First-principles data

tetragonal CuAlGeS4 (space group I-4) (T = 600 K) was studied in r2SCAN, where its median free path (heat carriers) equals 62 nm, its median speed (heat carriers) equals 2.9 km/s and its median lifetime (heat carriers) equals 19 ps.